Computed values

Task: estimate the PBE0 result for CaMnSiO5 [#15].
Answer: unit cell volume (Z = 4) 345.9 Å³

Task: estimate the MACE-MPA-0 (machine-learned potential) result for Ni2Si [Fm-3m].
Answer: unit cell volume (12 atoms) 151.5 Å³ and volume per atom 12.63 Å³

Task: estimate the r2SCAN meta-GGA result for intermetallic Zr3Cr2Cu [#65].
Answer: unit cell volume 218.3 Å³ and number of formula units Z 2

Task: estimate the SevenNet-l3i5 (machine-learned potential) result for CoPtNi2Si5 [Imm2] (remark: doubtful: it relaxed to a cell whose proportions differ from the given one's by over 8%).
Answer: unit cell volume (Z = 2) 245.4 Å³

Q: What does rMS-RPBEl give for magnesium titanium carbide (MgTi2C) [#160]?
A: The unit cell volume (hexagonal axes) is 188.6 Å³ and the number of atoms in the cell is 12.

Q: What does r2SCAN meta-GGA give for Si4O7 [#15]?
A: The unit cell volume is 484.0 Å³, the number of atoms in the cell is 44 and the volume per atom is 11.00 Å³.

Task: estimate the PET-MAD-S 1.6 (machine-learned potential) result for lead zinc telluride (PbZnTe2) [#115].
Answer: unit cell volume (Z = 1) 148.3 Å³

Task: estimate the PET-MAD-S 1.6 (machine-learned potential) result for tin zinc hydride (Sn2ZnH6) [#139].
Answer: unit cell volume (18 atoms) 196.5 Å³

Q: What does vdW-DF3-opt2 give for Sr2CaPd3Si6 [C2/m] (remark: doubtful: it relaxed to a cell whose proportions differ from the given one's by over 8%)?
A: The unit cell volume is 482.5 Å³, the number of atoms in the cell is 24 and the volume per atom is 20.10 Å³.

Q: What does MS2 give for cubic NaClO3?
A: The unit cell volume (Z = 4) is 281.8 Å³ and the volume per atom is 14.09 Å³.

Task: estimate the r2SCAN+rVV10 result for indium aluminum telluride (InAlTe3) [#9].
Answer: unit cell volume 679.0 Å³ and number of formula units Z 4

Task: estimate the r2SCAN meta-GGA result for sodium gold sulfide (NaAuS2) [#12].
Answer: unit cell volume 182.6 Å³ and number of formula units Z 2

Task: estimate the r2SCAN meta-GGA result for palladium gold antimonide (Pd6Au3Sb) [#11].
Answer: unit cell volume (Z = 2) 326.6 Å³

Task: estimate the DFT (PBEsol) result for AlB2-type BaGa2.
Answer: unit cell volume (3 atoms) 83.25 Å³

Q: What does r2SCAN meta-GGA give for intermetallic Gd2Au2In [#127]?
A: The unit cell volume is 240.3 Å³ and the number of atoms in the cell is 10.

Task: estimate the r2SCAN-L result for Ta4V3 [P6/mmm].
Answer: unit cell volume 114.1 Å³, number of atoms in the cell 7 and volume per atom 16.30 Å³

Task: estimate the r2SCAN meta-GGA result for intermetallic TiAu6 [#176].
Answer: unit cell volume 240.7 Å³ and number of formula units Z 2

Task: estimate the PET-MAD-S 1.6 (machine-learned potential) result for lithium indium aluminum sulfide (Li3InAl2S6) [#82].
Answer: unit cell volume (Z = 4) 1000 Å³ and volume per atom 20.84 Å³

Task: estimate the r2SCAN meta-GGA result for monoclinic MnV2O6.
Answer: unit cell volume (18 atoms) 200.7 Å³

Q: What does HSE06 hybrid DFT give for Ta4CoAl3 [Cm]?
A: The unit cell volume (Z = 2) is 263.1 Å³.

Q: What does revTPSS give for lithium vanadium niobium oxide (Li2VNbO6) [#225]?
A: The unit cell volume (Z = 4) is 458.3 Å³ and the volume per atom is 11.46 Å³.

Q: What does r2SCAN meta-GGA give for potassium zinc sulfide (K2ZnS2) [#72]?
A: The unit cell volume (Z = 4) is 523.2 Å³.

Task: estimate the optB86b-vdW result for hexagonal YSi2.
Answer: unit cell volume 56.97 Å³ and number of atoms in the cell 3

Q: What does r2SCAN meta-GGA give for Zr2TiSiO8 [#21]?
A: The unit cell volume is 289.7 Å³, the number of atoms in the cell is 24 and the volume per atom is 12.07 Å³.

Q: What does r2SCAN meta-GGA give for intermetallic MgCd3Cu8 [#115]?
A: The unit cell volume (12 atoms) is 171.5 Å³.

Q: What does r2SCAN meta-GGA give for Cd5OTe4 [#119]?
A: The unit cell volume is 603.2 Å³, the number of atoms in the cell is 20 and the volume per atom is 30.16 Å³.

Task: estimate the rVV10 result for rock-salt YSb [Fm-3m].
Answer: unit cell volume (Z = 4) 243.7 Å³

Q: What does SevenNet-l3i5 (machine-learned potential) give for zirconium tin telluride (ZrSnTe4) [#115]?
A: The unit cell volume (6 atoms) is 195.0 Å³ and the volume per atom is 32.49 Å³.

Task: estimate the r2SCAN meta-GGA result for rubidium manganese sulfide (Rb2MnS2) [#72].
Answer: unit cell volume 588.6 Å³ and number of atoms in the cell 20

Q: What does r2SCAN meta-GGA give for intermetallic PaIn [#123]?
A: The unit cell volume (2 atoms) is 49.76 Å³ and the volume per atom is 24.88 Å³.

Task: estimate the DFT (PBE) result for intermetallic CeHg3Cd2Zn [#42].
Answer: unit cell volume 655.2 Å³ and number of atoms in the cell 28

Task: estimate the DFT (PBE) result for Ag [#225].
Answer: unit cell volume (4 atoms) 71.30 Å³